DFT results

DFT-r2SCAN gives orthorhombic Zr2Ni2Sn [#65] an average interband dielectric loss factor ε″ over the 800–2500 nm band of 29. r2SCAN+U gives triclinic MgV2O4 [#1] an energy above the convex hull of 15 meV atom⁻¹ and a density ρ of 4.22 g cm⁻³. In the lab, MgV2O4 (magnesiocoulsonite, spinel, Fd-3m) shows a density of 4.31 g/cm³ (natural mineral). DFT-r2SCAN predicts that cubic RuCo2Ga [#225] has a lowest optical phonon frequency at Γ (imaginary shown as negative) of 174.5 cm⁻¹. r2SCAN+rVV10 gives a LaCuO3 (10-14) (R-3c)/tungsten carbide (11-20) (P-6m2) junction a W_sep of 4.35 J/m^2, a shortest interatomic distance across the interface of 1.39 Å and a Φ(LaCuO3) − Φ(WC) of 1.10 eV. AMSET (on r2SCAN's bands) predicts that CdAlSiAs3 [I-42d] (light: lamp, lifetime: 1, gap: HSE06, bands: semilocal) has an electron mobility in the cell of 2160.9 cm2/V·s and a hole drift mobility in the PV cell of 301.9 cm2/V·s. r2SCAN+rVV10 gives a zinc germanium phosphide (110) (I-42d)/silver gallium sulfide (110) (I-42d) junction a W_sep of 0.88 J/m^2, a shortest interatomic distance across the interface of 2.12 Å and an interface dipole energy of -0.05 eV. r2SCAN+rVV10 with HSE06 band edges predicts that Y2MoO6 (110) (C2/c) covered by calcium oxide (100) (Fm-3m) has a hole barrier from CaO into Y2MoO6 of 2.01 eV and an electron barrier from Y2MoO6 into CaO of 3.99 eV. DFT-r2SCAN predicts that Ba2HfReN5 [P21/c] has a cell volume per atom of 17 Å3/atom. r2SCAN+U predicts that monoclinic FePtInO5 [#9] has a density ρ of 8.00 g cm⁻³ and a formation energy with respect to competing phases of 124 meV atom⁻¹. DFT-r2SCAN predicts that Ni4Cu5 [I4/mmm] has an average QTAIM charge of Ni of -0.03 e and an average QTAIM charge of Cu of 0.03 e. r2SCAN+rVV10 gives amorphous 73.8SiO2-23.6ZrO2-2.6P2O5 (mol%) (remark: a learned potential made the glass; this method failed its lab check; its conductivities tend to be low) a κAF(100 K) of 0.412 W/m-K, a κAF(150 K) of 0.550 W/m-K, a κAF(200 K) of 0.643 W/m-K, a κAF(250 K) of 0.709 W/m-K, a κAF(400 K) of 0.829 W/m-K and a κAF(500 K) of 0.873 W/m-K. PET-OMAD-S (machine-learned potential) predicts that monoclinic ordered NaBa0.5Sr0.5BO3 [#8] (ε_biax = -2% in the (100) plane) has a cell volume per atom of 12 Å3/atom. r2SCAN+rVV10 predicts that F-43m ZnSe(110) on Fm-3m CaO(100) has a W_sep of 0.440 J/m^2, a shortest interatomic distance across the interface of 1.96 Å and an interface dipole potential of 1.51 eV. DFT-r2SCAN predicts that orthorhombic La4PdCu3 [#25] has a cell volume per atom of 25 Å3/atom. Boltzmann equation in r2SCAN+U gives tetragonal trimanganese tetraoxide [#141] a relative contribution of phonon coherences to the lattice thermal conductivity at 300 K (BTE, r2SCAN+U) of 3.84 % and a mean relative phonon linewidth at 300 K (BTE, r2SCAN+U) of 1.52 %. DFT-r2SCAN predicts that Zr2CuZn2 [C2/m] has an EFG tensor eigenvalue Vzz for Cu of 5.08 ×10²¹ V/m², an electric field gradient asymmetry η at the copper nucleus of 0.42, a size of the Cu NMR quadrupolar coupling CQ of 27.0 MHz and a frequency of the uppermost Cu NQR line of 13.9 MHz. r2SCAN + SOC gives hole carriers in rhombohedral PbMgF6 [#148] (remark: The holes are so heavy that they may hop rather than move in bands, which the calculation assumes) a maximum PF/τ at 300 K of 18 ×10¹⁰ W/(m K² s), a maximum PF/τ at 600 K of 14 ×10¹⁰ W/(m K² s) and a maximum PF/τ at 900 K of 13 ×10¹⁰ W/(m K² s). DFT-r2SCAN predicts that the 119Sn nuclear gamma resonance (NGR) spectrum of hexagonal Y6MnSn2 [#189] has a δ(Sn) relative to CaSnO3 or SnO2 of 1.76 mm/s, a quadrupolar splitting for Sn of -0.40 mm/s, an EFG tensor eigenvalue Vzz for Sn of 4.77 ×10²¹ V/m² and an electric field gradient asymmetry η at the tin nucleus of 0.00. r2SCAN+rVV10 predicts that La6AgN3 [P21/m] has an EFG tensor eigenvalue Vzz for Ag of -6.72 ×10²¹ V/m² and an electric field gradient asymmetry η at the silver nucleus of 0.85. r2SCAN+D3(BJ) gives a free-standing 2D crystal of boron monoselenide (2L, θ = 180°, Se atop Se) a valence band maximum below the vacuum level of 5.7 eV. HSE06 + SOC predicts that hole carriers in trigonal Mg2CdO3 [#164] has a Seebeck coefficient α for a doping density of 1e+18/cm³ at 600 K of 857 uV/K, a Seebeck coefficient α for a doping density of 1e+19/cm³ at 600 K of 659 uV/K, a Seebeck coefficient α for a doping density of 1e+20/cm³ at 600 K of 461 uV/K and a Seebeck coefficient α for a doping density of 1e+21/cm³ at 600 K of 264 uV/K. r2SCAN + SOC predicts that conduction-band electrons in triclinic C12H8O14Sr2 [#2] (remark: The electrons are so heavy that they may hop rather than move in bands, which the calculation assumes) has a Seebeck coefficient α for a doping density of 1e+18/cm³ at 300 K of -717 uV/K, a Seebeck coefficient α for a doping density of 1e+19/cm³ at 300 K of -518 uV/K, a Seebeck coefficient α for a doping density of 1e+20/cm³ at 300 K of -319 uV/K and a Seebeck coefficient α for a doping density of 1e+21/cm³ at 300 K of -111 uV/K. DFT-r2SCAN gives tetragonal MgHfCo2 [#123] an unscreened Drude ħω_p of 3.63 eV, a lowest bare plasma energy over all polarisations of 2.47 eV, a lowest plasmon frequency of 14.24 eV, a solar absorptance αs (opaque) of 47 %, a fraction of daylight transmitted by a 10-nm-thick film of 21 % and a width of the energy range where the principal components of Re ε differ in sign of 0.00 eV. DFT-r2SCAN gives rhombohedral TiV2Tc2 [#166] a ΔEf of -0.4 eV atom⁻¹.